DFT results

Compound	Space group	Method	Hf 5d orbital occupancy per atom	Barycentre of the filled part of the Hf 5d band referenced to the Fermi energy [eV]	Pd 4d orbital occupancy per atom	Barycentre of the filled part of the Pd 4d band referenced to the Fermi energy [eV]	Pt 5d orbital occupancy per atom	Barycentre of the filled part of the Pt 5d band referenced to the Fermi energy [eV]
Hf$_{2}$Pd$_{5}$Pt$_{5}$	C2/m, monoclinic	r²SCAN	2.8	-3.48	9.3	-2.87	9.0	-3.23